Calculated properties

Formula, Symmetry, Functional, min. wavelength for anomalous dispersion (negative β2) in a waveguide [nm]
Sr₃CaTi₄O₁₂, "Pm, monoclinic", "MPB, on r²SCAN with the gap of HSE06", 676